LiTaIrGa (F-43m) / HSE06 hybrid DFT / theoretical energy gap 1.47 eV